Calculated properties

Formula  Symmetry  Method  Luminous transmittance of a 10 nm thick film [%]  Spectral width of the hyperbolic regime [eV]  Mean imaginary dielectric constant ε₂ due to interband transitions at wavelengths of 800 to 2500 nm
AgCaTl  P-6m2  r²SCAN  33  0.06  17
Ge$_2$NiRuY  I-4m2  r²SCAN  37  0.00  29
BaGa$_2$RuZn  P4/mmm  r²SCAN  31  0.00  1.6
K8PaO6  R-3  r²SCAN+rVV10  93  0.70  0.09
Al$_2$Ca$_2$Ge$_2$Sr  Immm  r²SCAN  28  0.39  7.7
Ba$_3$In$_2$O$_6$Y  P-3m1  r²SCAN  89  0.47  0.95
Au$_3$Cs$_2$H$_6$  C2/m  r²SCAN  89  1.14  0.02
Sr  P63/mmc  r²SCAN  55  0.00  27
AlIn$_2$Pd$_4$Y  R-3m  r²SCAN  49  0.00  27
Ag$_2$MgSr$_2$  P4/mbm  r²SCAN  52  0.00  33
La$_4$NS$_3$  I4/mmm  r²SCAN  84  0.00  3.0